First-principles data

SrRh2(P2O7)2 (space group P-1) | hybrid DFT (HSE06) | calculated band gap 3.5 eV
triclinic AuBi12O28Ta3 (space group #1) | hybrid DFT (HSE06) | calculated band gap 1.9 eV
tetragonal CoFeMo2Pt4 (space group #123) | DFT (r2SCAN) | calculated band gap 0.0 eV
triclinic Au4GeIn2 (space group #2) | hybrid DFT (HSE06) | calculated band gap 0.0 eV
monoclinic KLaRbS4Y (space group #10) | evGW@r²SCAN | calculated band gap 4.4 eV
monoclinic Cl6H8N2Pd (space group #14) | hybrid DFT (HSE06) | calculated band gap 2.2 eV
monoclinic Hf4S7Se (space group #8), two-dimensional (2D) nanosheet, 2 layers | HSE06+D3(BJ) | calculated band gap 1.8 eV
monoclinic Al2BaGeO6 (space group #15) | hybrid DFT (HSE06) | calculated band gap 5.8 eV